Simulation summary

crystal & symmetry & theory & result \\
\hline
cubic silicon pyrophosphate & Pa-3 & RPBE & unit cell volume (40 atoms) 473.6 Å³ \\
intermetallic Ta₄Ti₃W & P4/mmm & r²SCAN & unit-cell volume 139.0 Å³; number of formula units Z 1 \\
MgAu6In & P-6m2 & r2SCAN+rVV10 & volume of the unit cell 141.2 Å³; number of formula units Z 1 \\
potassium copper phosphide KCu₄P₃ & R-3m & r2SCAN+D3(BJ)-ATM & unit cell volume (hexagonal axes, 24 atoms) 407.9 Å³; volume per atom 17.00 Å³ \\
intermetallic ScTaAg₈ & P4/m & optB88-vdW & unit-cell volume 176.6 Å³; number of formula units Z 1; volume per atom 17.66 Å³ \\
intermetallic Hf₅CuSn₃ & P6₃/mcm & GGA-PBEsol & unit cell volume 358.6 Å³; number of formula units Z 2 \\
Y5Ni6 & Cmmm & r²SCAN & volume of the unit cell (Z = 2) 424.8 Å³; volume per atom 19.31 Å³ \\
FePdSb2 & P-3m1 & r2SCAN+rVV10 & cell volume (Z = 1) 78.80 Å³ \\